BaRh2Ge2 (space group I4/mmm)
functional: r2SCAN
CIELAB lightness L*: 73
CIELAB a* (+ red, − green): 3
CIE b*: 3
C*ab: 4

SrNi3 (space group R-3m)
functional: r2SCAN
CIELAB lightness L*: 77
CIELAB a* (+ red, − green): 3
CIE b*: -1
C*ab: 3

Zr2Pd9Ge (space group P4/mmm)
functional: r2SCAN
CIELAB lightness L*: 82
CIELAB a* (+ red, − green): -3
CIE b*: -1
C*ab: 4

Sr2CuSn6 (space group Amm2)
functional: r2SCAN
CIELAB lightness L*: 82
CIELAB a* (+ red, − green): 2
CIE b*: 4
C*ab: 4

FeRh2Pd (space group R-3m)
functional: r2SCAN
CIELAB lightness L*: 87
CIELAB a* (+ red, − green): 2
CIE b*: 2
C*ab: 2

La3Rh2B2N3 (space group I4/mmm)
functional: r2SCAN
CIELAB lightness L*: 69
CIELAB a* (+ red, − green): -4
CIE b*: 2
C*ab: 5

YZr2Zn (space group P4mm)
functional: r2SCAN
CIELAB lightness L*: 77
CIELAB a* (+ red, − green): 5
CIE b*: 2
C*ab: 6

Ca3ZnGe3 (space group C2/m)
functional: r2SCAN
CIELAB lightness L*: 75
CIELAB a* (+ red, − green): -1
CIE b*: -2
C*ab: 2

Ni2ZnB (space group C2/m)
functional: r2SCAN
CIELAB lightness L*: 75
CIELAB a* (+ red, − green): 0.00
CIE b*: 2
C*ab: 2

Ru2AlP (space group Cmcm)
functional: r2SCAN
CIELAB lightness L*: 74
CIELAB a* (+ red, − green): 1
CIE b*: 6
C*ab: 7

SrCu2Au4 (space group I4/mmm)
functional: r2SCAN
CIELAB lightness L*: 82
CIELAB a* (+ red, − green): 4
CIE b*: 6
C*ab: 7

LuCd3 (space group Cmcm)
functional: r2SCAN
CIELAB lightness L*: 81
CIELAB a* (+ red, − green): 1
CIE b*: 1
C*ab: 1